Calculated properties

| Crystal | Symmetry | System | Method | Remark | Result |
|---|---|---|---|---|---|
| Sn5SbSe4 | I4/m | - | r2SCAN+rVV10 | - | E$_f$ -0.33 eV atom⁻¹ |
| monoclinic TaAgAl | No. 11 | - | r2SCAN meta-GGA | - | Ta 5d partial density of states at the Fermi level per eV per Ta atom 0.76; Ag 4d partial density of states at the Fermi level per eV per Ag atom 0.073; Al 3p partial density of states at the Fermi level per eV per Al atom 0.34 |
| CsHg2GaSe4 | I222 | (001) surface, 9.1 Å film | HISS | - | theoretical electronic band gap 3.11 eV |
| amorphous Y$_2$O$_3$ | - | Cu$_\text{i}$ defect, site-to-site average | HSE06 hybrid DFT | this method failed its lab check; a learned potential made the glass | (+2/+3) triple donor level above the valence band 0.47 eV; (+2/+3) triple donor level below the conduction band 4.69 eV; (+1/+2) double donor level above the valence band 1.77 eV; (+1/+2) double donor level below the conduction band 3.39 eV; (0/+1) donor level above the valence band 4.33 eV; (0/+1) donor level below the conduction band 0.83 eV |
| α-La$_2$WO$_6$(100) surface | - | terminated by 2 O over La$_2$WO$_2$, from the bulk band edges | HSE06 hybrid DFT | - | surface EA 3.93 eV |
| rhombohedral BaLaIr | No. 166 | - | r2SCAN+rVV10 | - | ε$_2$ at 0.5 eV excluding the intraband (Drude) term 36; ε$_2$ at 0.75 eV excluding the intraband (Drude) term 25; ε$_2$ at 1 eV excluding the intraband (Drude) term 20; ε$_2$ at 1.25 eV excluding the intraband (Drude) term 18; ε$_2$ at 1.5 eV excluding the intraband (Drude) term 16; ε$_2$ at 2 eV excluding the intraband (Drude) term 8.5 |
| monoclinic Sc$_2$CuPdAl$_2$ | No. 12 | - | r2SCAN meta-GGA | - | average nearest-neighbor distance at the 16-coordinate Sc site 3.088 angstrom |
| rhombohedral InGa$_6$As$_6$Sb | No. 160 | - | SOGGA11-X | - | theoretical electronic band gap 1.87 eV |
| Cu2ZnBr4 | I-42m | - | DFT (PBEsol) | - | m$_e$* 0.22 m_e |
| rhombohedral Pu$_2$TeI$_2$ | No. 166 | - | r2SCAN+rVV10 | - | E$_{exf}$ per unit area 14.2 meV/Å^2; layer exfoliation energy (ΔE$_{exf}$) 47 meV per atom; monolayer density of states at the Fermi level 0.44 per eV per atom; monolayer work function 3.95 eV; monolayer total magnetic moment 11.94 μB per formula unit |
| Mn3Pd5 | Cmmm | - | r2SCAN meta-GGA | - | ∂P$_a$/∂T at constant strain at 300 K 5.4 MPa/K; compressive thermal stress along b per unit temperature rise in a fixed cell at 300 K 6.0 MPa/K; thermal pressure coefficient along the c axis at 300 K 5.7 MPa/K |
| trigonal Sr$_3$OS$_2$ | No. 164 | - | r2SCAN meta-GGA | - | absolute value of the nuclear quadrupole coupling constant of sulfur 2.63 MHz; highest NQR transition frequency for S 1.32 MHz |
| Rh2CrSn | P4/mmm | - | r2SCAN meta-GGA | - | ε$_2$ at 0.5 eV excluding the intraband (Drude) term 44; ε$_2$ at 0.75 eV excluding the intraband (Drude) term 39; ε$_2$ at 1 eV excluding the intraband (Drude) term 44; ε$_2$ at 1.25 eV excluding the intraband (Drude) term 37; ε$_2$ at 1.5 eV excluding the intraband (Drude) term 32; ε$_2$ at 2 eV excluding the intraband (Drude) term 20 |
| monoclinic BaAcBS$_4$ | No. 11 | - | r2SCAN meta-GGA | - | barium 5p occupation number per atom 6.0; occupied Ba 5p band center relative to the valence band maximum -12.30 eV; actinium 6d occupation number per atom 1.8; actinium 5f occupation number per atom 0.5; occupied Ac 5f band center relative to the valence band maximum -2.68 eV; boron 2p occupation number per atom 2.3 |
| monoclinic Ba$_4$Sb$_2$Te(110) surface | No. 9 | - | r2SCAN+rVV10 | - | specific surface energy 0.70 J/m2 |
| Pt3Sn(111) on BN(110) (zinc blende structure) | - | - | r2SCAN+rVV10 | this method failed its lab check | reversible work per unit area to separate the interface into two free surfaces 0.98 J/m2; work of adhesion W$_{ad}$ (at most 2γ_metal) 0.98 J/m2; contact angle θ 115 deg |
| orthorhombic CuHgSBr | No. 51 | - | r2SCAN+rVV10 | - | hole eff. mass (b direction) 0.41 m_e; effective mass of holes in the a direction 5.1 m_e; hole mass parallel to the c-axis 12 m_e |
| Mg3ZnAl | C2/m | - | r2SCAN meta-GGA | - | width of the hyperbolic frequency range 0.00 eV; absorptive part ε$_2$ of the interband dielectric function averaged from 800 to 2500 nm 57 |
| Ti2GaC | R3m | - | r2SCAN meta-GGA | - | E$_f$ -0.86 eV atom⁻¹ |
| triclinic ordered Sr$_5$N$_2$Se$_{0.5}$S$_{1.5}$ | No. 1 | under biaxial strain of -2% in the (010) plane | HSE03 | - | m$_e$* 0.31 m_e |
| Ta3Pd6Hg2 | Pmmn | - | r2SCAN+rVV10 | - | E$_f$ -0.35 eV atom⁻¹ |
| tetragonal InGaP$_2$(112) [zincblende (110)] with a hexagonal Ta$_3$AlC$_2$(0001) overlayer | - | - | r2SCAN+rVV10 | this method failed a lab check: work of separation | work per unit area to separate the interface into two free surfaces 3.22 J/m2 |
| orthorhombic ordered Zn$_{0.4}$Cd$_{0.6}$S$_{0.2}$Se$_{0.8}$ | No. 44 | - | r2SCAN meta-GGA | - | lowest ω$_{opt}$(Γ) (< 0 if imaginary) 37.50 cm-1; orientationally averaged electronic relative permittivity ε$_r$,∞ 6.309; directionally averaged long-wavelength refractive index 2.512 |
| tetragonal ordered CuGa$_{0.5}$Al$_{0.5}$Se$_2$ | No. 121 | - | r2SCAN meta-GGA | - | highest LO frequency of the IR-active modes 376 cm-1 |
| tetragonal ordered Mg$_{0.8}$Zn$_{0.2}$Pd | No. 123 | - | r2SCAN meta-GGA | - | C$_{abs}$/V of a small sphere in water (400–700 nm) 29 μm²/μm³; C$_{abs}$/V of a small sphere in water (700–1350 nm) 4.0 μm²/μm³ |
| tetragonal Sr$_{11}$Re$_4$O$_{24}$ | No. 88 | - | r2SCAN meta-GGA | - | ρ 6.31 g/cm^3 |
| orthorhombic MnVO$_4$ | No. 63 | - | HSE06 hybrid DFT | - | magnetic moment 0.00 μB per atom |
| Mg4GeTeSe4 | I4/m | - | PET-OMat-S (machine-learned potential) | without LO-TO splitting | highest Γ-point phonon frequency 231 cm-1 |
| CsGa(SeO4)2 | P-3 | - | r2SCAN meta-GGA | - | Se–O nearest-neighbor distance 1.62 angstrom; Ga–O nearest-neighbor distance 1.97 angstrom; Cs–O nearest-neighbor distance 3.13 angstrom |
| tetragonal GdRhAsO | No. 129 | - | r2SCAN meta-GGA | - | Gd–O nearest-neighbor distance 2.29 angstrom; Rh–As nearest-neighbor distance 2.43 angstrom |
| amorphous silicon lithium sodium oxide (Si$_{0.63}$Li$_{0.25}$Na$_{0.12}$O$_{1.445}$) | - | - | r2SCAN+rVV10 | a learned potential made the glass | phonon heat capacity C$_v$(500 K) in the harmonic approximation 1.09 kJ/(kg K); phonon heat capacity C$_v$(600 K) in the harmonic approximation 1.15 kJ/(kg K) |
| orthorhombic CdAsP | No. 24 | - | r2SCAN meta-GGA | - | K/μ 1.89; compressional wave velocity 4.00 km s⁻¹; transverse sound velocity 2.23 km s⁻¹; mean sound velocity v$_m$ 2.48 km s⁻¹; Debye temperature T$_D$ 257 K; minimum phonon thermal conductivity 0.57 W m-1 K-1 |